## Ti2Pd3NiGe3 (Amm2), +3% biaxial strain in the (001) plane, other dimensions held
optB88-vdW results
density of states within about 0.2 eV of the Fermi energy: 1.010 states/eV per atom

## CaPt₂B (P6₂22, #180)
r2SCAN meta-GGA results
modulus of rigidity (G): 44.7 GPa
tensile modulus: 122 GPa
Poisson's coefficient ν: 0.36
mass density: 11.3 g/cm^3
bulk modulus (K): 145 GPa
elastic anisotropy (universal index): 0.11

## SrRhIr (Imma, #74)
r2SCAN meta-GGA results
EFG V_zz (Sr): -1.33 ×10²¹ V/m²
strontium electric field gradient (EFG) asymmetry parameter: 0.58
unsigned quadrupole coupling constant (QCC) of Sr: 9.82 MHz
highest-frequency Sr NQR line: 1.59 MHz
rhodium electric field gradient (EFG) asymmetry parameter: 0.37

## Rh3Ag2Sb (P-3m1)
DFT (PBEsol) results
min. optical phonon freq. at Γ (imag. as negative): 81.79 1/cm

## Gd₄IrCd (F4̄3m, #216)
r2SCAN meta-GGA results
mean atomic volume: 27.0 Å^3/atom

## Mg2Pd4Pt3 (C2/m)
r2SCAN meta-GGA results
spectral reflectance R(λ) at 450 nm: 59 %
spectral reflectance R(λ) at 550 nm: 62 %
spectral reflectance R(λ) at 633 nm: 64 %
spectral reflectance R(λ) at 650 nm: 64 %

## Ni₂HTeO₆ (P1, #1)
r2SCAN+U results
EFG V_zz (H): 3.68 ×10²¹ V/m²
hydrogen electric field gradient (EFG) asymmetry parameter: 0.03
unsigned quadrupole coupling constant (QCC) of H: 0.254 MHz
highest-frequency H NQR line: 0.192 MHz
EFG V_zz (Te): 13.0 ×10²¹ V/m²
tellurium electric field gradient (EFG) asymmetry parameter: 0.51

## La₆PtS₅ (C2/m, #12)
r2SCAN+rVV10 results
44 component of the elastic stiffness tensor in Voigt notation: 48.1 GPa
55 component of the elastic stiffness tensor in Voigt notation: 50.4 GPa
66 component of the elastic stiffness tensor in Voigt notation: 38.8 GPa
15 component of the elastic stiffness tensor in Voigt notation: -15.3 GPa
25 component of the elastic stiffness tensor in Voigt notation: 16.8 GPa
35 component of the elastic stiffness tensor in Voigt notation: 1.1 GPa

## BaAg2VSeS3 (P1)
r2SCAN meta-GGA results
DOS-weighted average phonon frequency ω_av: 155 1/cm
first-moment Debye temperature: 297 K
largest frequency gap in the phonon band structure: 75 1/cm
zero-point energy: 28.8 meV atom⁻¹
specific heat c_v at 298 K: 0.322 J/(g K)

## Ag₃RuCl₂F₆ (C2/m, #12)
r2SCAN meta-GGA results
average QTAIM charge of Ag: 0.74 e
average QTAIM charge of Ru: 2.43 e
average QTAIM charge of Cl: -0.52 e
average QTAIM charge of F: -0.60 e

## Y3ScO6 (Ia-3)
HSE06 hybrid DFT results
calculated direct band gap: 5.40 eV
calculated energy gap including spin-orbit interaction: 5.39 eV
mass density: 4.81 g/cm^3
decomposition energy (negative if stable): 28 meV atom⁻¹

## cubic cesium sodium lanthanum bromide
r2SCAN+rVV10 results
11 component of the elastic stiffness tensor in Voigt notation: 41.3 GPa
12 component of the elastic stiffness tensor in Voigt notation: 8.3 GPa
44 component of the elastic stiffness tensor in Voigt notation: 7.1 GPa

## MgAu₂F₈ (P2₁/c, #14), O incorporated on the F sublattice, Wyck. 4e, frac. coords [0.07, 0.1, 0.19]
r2SCAN with HSE06 band edges results
ε(+/0) − E_v: 0.06 eV
E_c − ε(+/0): 4.12 eV
ε(0/-) − E_v: 3.57 eV
E_c − ε(0/-): 0.61 eV

## vanadium(V) oxide (P4/nmm, #129)
r2SCAN meta-GGA results
formation enthalpy: -2.44 eV/atom
observed: V2O5 (Pmmn): formation enthalpy = -373 kcal/mol (298 K)

## Zr8Bi2S (C2/m)
r2SCAN meta-GGA results
unscreened plasma energy of the conduction electrons: 2.42 eV
minimum Drude plasma frequency over polarization directions: 1.81 eV
lowest plasmon energy: 16.97 eV
fraction of incident sunlight absorbed by an opaque specimen: 46 %
luminous transmittance T_lum for a 10 nm thin film: 23 %
spectral width of the hyperbolic regime: 0.00 eV

## CsNaPtF₆ (P312, #149)
r2SCAN meta-GGA results
formation energy relative to the convex hull: 28 meV atom⁻¹
crystal binding energy relative to isolated atoms: 3.74 eV/atom
mass density: 4.28 g/cm^3
SOC-corrected formation energy: -2.344 eV/atom